DFT results

DFT-r2SCAN gives NiPd$_{3}$S$_{4}$ (P4$_{2}$/m) (remark: may be too low, without LO-TO splitting) an ω$_{max}$ of 404 1/cm. DFT-r2SCAN gives BeCdSn$_{2}$P$_{4}$ (I$\bar{4}$) an ω$_{max}$ of 528 1/cm, a highest LO phonon frequency at Γ of 528 1/cm, an average phonon frequency of 248 1/cm, a Debye temperature from the mean lattice vibrational frequency of 475 K, a max. phononic bandgap width of 117 1/cm and a phonon zero-point energy E$_{ZP}$ of 46.0 meV per atom. DFT-r2SCAN gives GdAl3(BO3)4 (R32) an ω$_{max}$ of 1461 1/cm, a highest LO phonon frequency at Γ of 1457 1/cm, an average phonon frequency of 582 1/cm, a Debye temperature from the mean lattice vibrational frequency of 1117 K, a max. phononic bandgap width of 190 1/cm and a phonon zero-point energy E$_{ZP}$ of 108.3 meV per atom. r²SCAN+rVV10 gives Hg$_{2}$CdS$_{3}$ (Cmc2$_{1}$) an ω$_{max}$ of 296 1/cm, an average phonon frequency of 157 1/cm, a Debye temperature from the mean lattice vibrational frequency of 300 K, a max. phononic bandgap width of 73 1/cm, a phonon zero-point energy E$_{ZP}$ of 29.1 meV per atom and a constant-volume specific heat capacity at 298 K of 0.230 J/g·K.